DFT results

1. Rb2PdH6 (Fm-3m), +1.6% uniaxial strain along [110]: PBEsol static k value 5.9
2. MgZn3O4 (Cm): r2SCAN static k value 8.0
3. ordered Zn<sub>0.5</sub>Cd<sub>0.5</sub>S (#122): r2SCAN static k value 9.0
4. CaBr<sub>4</sub> (#2): PBEsol static k value 12.2
5. Ba2Zn3As2O2 (I4/mmm): r2SCAN static k value 22.5
6. ordered Ba<sub>0.5</sub>Sr<sub>0.5</sub>Ga<sub>2</sub>O<sub>4</sub> (#216): PBEsol static k value 14.0
7. Th<sub>3</sub>As<sub>4</sub> (#220): r2SCAN and r2SCAN+rVV10 static k value 33.3
8. RbMgSb (#129), at 0.5 gigapascals: LDA (remark: doubtful) static k value 11.8
9. NaNCO (Cmcm): PBEsol static k value 5.6
10. ferrous bromide (#164): PBEsol+U (remark: on the crystal relaxed again in that) static k value 6.8
11. holmium pentaphosphide (#11): r2SCAN static k value 13.6
12. Sc<sub>4</sub>N<sub>2</sub>S<sub>3</sub> (#12): r2SCAN static k value 17.6
13. Ca3Te2S (P-3m1): r2SCAN and r2SCAN+rVV10 static k value 11.5
14. Y2ScAlO6 (P21/c): r2SCAN static k value 19.5
15. defect chalcopyrite CdAl2Se4 (I-4), on the lattice of MgAl2Se4: r2SCAN static k value 8.4
16. NaLaSe2 (R-3m): PBEsol static k value 14.6
17. Cs<sub>2</sub>VF<sub>6</sub> (#71): r2SCAN+U and HSE06 static k value 5.5
18. Cs<sub>3</sub>AuSeS (#161): r2SCAN+D3(BJ) static k value 6.5
19. KBaSb (F-43m): PBEsol static k value 9.7
20. AlVO<sub>3</sub> (#11): r2SCAN+U and HSE06 static k value 8.3
21. CdAu2F8 (P4/mcc): r2SCAN static k value 4.7
22. La3CoSiS7 (P63): r2SCAN and HSE06 static k value 16.0
23. AgP<sub>3</sub>O<sub>8</sub> (#12): r2SCAN (remark: has imaginary modes) static k value 8.7
24. PbSbF<sub>7</sub> (#2): r2SCAN and r2SCAN+rVV10 static k value 19.1
25. ordered RbInSi<sub>0.5</sub>Ge<sub>1.5</sub>O<sub>6</sub> (#1): r2SCAN static k value 7.8
26. ordered Hg<sub>0.5</sub>Zn<sub>0.5</sub>O (#166): r2SCAN static k value 11.1
27. BaCu<sub>2</sub>HfS<sub>4</sub> (#23), +2.4% strain along [100], no Poisson relaxation: r2SCAN static k value 13.2
28. K<sub>3</sub>Ag<sub>3</sub>As<sub>2</sub> (#166): r2SCAN and r2SCAN+rVV10 static k value 11.8
29. ordered FrNa<sub>0.5</sub>Li<sub>0.5</sub>Te (#115): PBEsol static k value 10.1
30. NaGaSiO4 (P63): r2SCAN static k value 6.6
31. BiInF6 (R-3): r2SCAN static k value 8.4
32. LiLa<sub>4</sub>CoO<sub>8</sub> (#65): r2SCAN+U and HSE06 static k value 35.8